First-principles data

## GaAl3As4 in P-43m, (100) surface
r²SCAN results
surface energy γ: 1.2 J m-2

## LaMg2GaSi in I4mm, no. 107
r²SCAN results
volume per atom: 22 A^3/atom

## FeB-type HfB in Pnma, B and Hf on each other's sites, charge: 0
r²SCAN results
remark: ends as another defect, in which an exchanged atom lies far from the site that it was given
antisite pair formation energy (nearby sites): 8.47 eV

## Fe2RhPt in P4/mmm, no. 123
r²SCAN results
electronic DOS at the Fermi energy: 0.55 per eV per atom

## NiPd2Te2 in Ibam, no. 72
r²SCAN results
√⟨u_a²⟩ of Te at 298 K: 0.089 Å
√⟨u_b²⟩ of Te at 298 K: 0.096 Å
u_rms of Te along c at 298 K: 0.090 Å

## YAu4Sn in P6/mmm
r²SCAN results
hyperbolic bandwidth: 0.00 eV
absorptive part ε2 of the interband dielectric function averaged from 800 to 2500 nm: 50

## Bi8SeS5Te6 in Pm
PET-OMat-S+D3(BJ) (machine-learned potential) results
formation enthalpy: -0.4 eV per atom

## Ti3Ni2Pt in P2/m, no. 10
r²SCAN results
stiffness matrix element C11: 283 GPa
stiffness matrix element C12: 123 GPa
stiffness matrix element C13: 128 GPa
stiffness matrix element C22: 267 GPa
stiffness matrix element C23: 132 GPa
stiffness matrix element C33: 280 GPa

## Y5RhAu2 in Pbam, no. 55
r²SCAN results
bulk modulus B0: 72 GPa

## Rb2Mo(IO3)6 in R-3, no. 148
r2SCAN shifted to the HSE06 gap results
calculated absorption onset energy minus bandgap: 0.72 eV
direct-transition absorption onset at α = 10 × 10⁴ cm⁻¹: 2.97 eV
direct contribution to the absorption coefficient at 589 nm: 0.00 per μm
ideal solar cell efficiency η (thickness L = 0.5 μm, direct absorption): 5.5 %

## SrMg5Bi4 in P-3m1, no. 164
r2SCAN+rVV10 results
K/μ: 2.01
longitudinal wave velocity: 3.37 km/s
transverse elastic wave velocity vt: 1.84 km/s
mean sound velocity vm: 2.06 km/s
θD: 198 K
minimum phonon thermal conductivity: 0.41 W/(m·K)

## CdNi4O8 in R-3m, no. 166
r2SCAN+U results
energy above the hull (EAH): 53 meV per atom
density ρ: 5.20 g/cm^3